When LuCuS2 (P3m1) is calculated with an optimally tuned hybrid (PBE-based), the tuned share of exact exchange at short range is 24.3 % and the spread of the Wannier function that it's tuned on is 0.61 Å².
We ran an optimally tuned hybrid (PBE-based) on V$_2$BaTl$_4$O$_8$ (I4$_1$/a) and found that its tuned share of exact exchange at short range is 17.8 % and its spread of the Wannier function that it's tuned on is 3.62 Å².